Cs3NbF8 (P63mc) by r2SCAN => E_hull 0.0 meV atom⁻¹, cohesive energy per atom 4.60 eV per atom, crystallographic density D_x 4.44 g/cc
glaserite-type Na3Fe(PO4)2 by r²SCAN+U => E_hull 0.0 meV atom⁻¹, crystallographic density D_x 3.31 g/cc
CaUBr6 (C2/c) by r²SCAN+rVV10 => E_hull 13 meV atom⁻¹, cohesive energy per atom 3.99 eV per atom, crystallographic density D_x 4.45 g/cc, heat of formation with spin-orbit effects included -1.854 eV per atom
C9H7NS (P212121) by r²SCAN+rVV10 => E_hull 215 meV atom⁻¹, cohesive energy per atom 5.16 eV per atom, crystallographic density D_x 1.43 g/cc
BaEuI2F2 (P4mm) by r²SCAN+rVV10 => E_hull 23 meV atom⁻¹, cohesive energy per atom 4.68 eV per atom, crystallographic density D_x 5.99 g/cc, heat of formation with spin-orbit effects included -3.119 eV per atom
Rb3CeSb2Te6 (C2/m) by r²SCAN+rVV10 => E_hull 8 meV atom⁻¹, cohesive energy per atom 3.24 eV per atom, crystallographic density D_x 5.13 g/cc, heat of formation with spin-orbit effects included -0.938 eV per atom
NaTl2HgCl5 (Cmc21) by r²SCAN+rVV10 => E_hull 50 meV atom⁻¹, cohesive energy per atom 2.73 eV per atom, crystallographic density D_x 5.50 g/cc, heat of formation with spin-orbit effects included -1.222 eV per atom
CeAs2O6F2 (P-3m1) by r²SCAN+rVV10 => E_hull 60 meV atom⁻¹, cohesive energy per atom 4.86 eV per atom, crystallographic density D_x 4.40 g/cc
Y2Ti2O7 (Cmc21) by r2SCAN => E_hull 61 meV atom⁻¹, cohesive energy per atom 7.00 eV per atom, crystallographic density D_x 4.93 g/cc; vs experiment: Y2Ti2O7 (Fd-3m): density 5030 kg/m³
chalcanthite (CuSO4·5H2O) by r²SCAN+rVV10 => E_hull 0.0 meV atom⁻¹, cohesive energy per atom 3.82 eV per atom, crystallographic density D_x 2.39 g/cc; vs experiment: density 2.286 g/cm³ (triclinic, 298 K)
Ba3Tm4O9 (R32) by r2SCAN (remark: 4f levels left out) => E_hull 10 meV atom⁻¹, crystallographic density D_x 7.85 g/cc
TbOAt (P4/nmm) by r²SCAN+rVV10 (remark: 4f levels left out) => E_hull 0.0 meV atom⁻¹, crystallographic density D_x 8.56 g/cc, heat of formation with spin-orbit effects included -2.863 eV per atom
Mg5SnCl12 (C2/m) by r²SCAN+rVV10 => E_hull 35 meV atom⁻¹, cohesive energy per atom 3.60 eV per atom, crystallographic density D_x 2.63 g/cc, heat of formation with spin-orbit effects included -2.024 eV per atom
C6N2Se2S2Cl2 (P21/c) by r²SCAN+rVV10 => E_hull 294 meV atom⁻¹, cohesive energy per atom 4.81 eV per atom, crystallographic density D_x 2.87 g/cc
Mo2O4(SO4) (P21) by r²SCAN+U => E_hull 5 meV atom⁻¹, crystallographic density D_x 3.75 g/cc
KAg2VCl6 (R3) by r²SCAN+U+rVV10 => E_hull 49 meV atom⁻¹, crystallographic density D_x 3.51 g/cc
CsCuScCl5 (C2/c) by r²SCAN+rVV10 => E_hull 69 meV atom⁻¹, cohesive energy per atom 3.95 eV per atom, crystallographic density D_x 3.18 g/cc
KFePO4 (P21/c) by r²SCAN+U => E_hull 0.0 meV atom⁻¹, crystallographic density D_x 3.06 g/cc
CsSnIO6 (P312) by r2SCAN => E_hull 45 meV atom⁻¹, cohesive energy per atom 3.62 eV per atom, crystallographic density D_x 4.74 g/cc, heat of formation with spin-orbit effects included -1.136 eV per atom
CaCu3O4 (Cmmm) by r2SCAN => E_hull 67 meV atom⁻¹, cohesive energy per atom 4.48 eV per atom, crystallographic density D_x 5.10 g/cc
Sr2YRuO6 (P21/c) by r2SCAN => E_hull 0.0 meV atom⁻¹, cohesive energy per atom 5.84 eV per atom, crystallographic density D_x 5.60 g/cc
NaTl3Fe2Cl8 (C2) by r²SCAN+U+rVV10 => E_hull 66 meV atom⁻¹, crystallographic density D_x 4.42 g/cc, heat of formation with spin-orbit effects included -1.236 eV per atom
MgAlF5 (C2/c) by r2SCAN => E_hull 38 meV atom⁻¹, cohesive energy per atom 5.20 eV per atom, crystallographic density D_x 3.17 g/cc
SrZrO3 (P4mm) by r2SCAN => E_hull 49 meV atom⁻¹, cohesive energy per atom 6.75 eV per atom, crystallographic density D_x 5.26 g/cc; vs experiment: SrZrO3 (Pnma): density 5.45 g/cm³